Computed values

Crystal	Symmetry	Theory	PBEsol high-frequency dielectric constant
RbPd2Se3	R-3m, #166	PBEsol, on the structure from r2SCAN+rVV10	11.97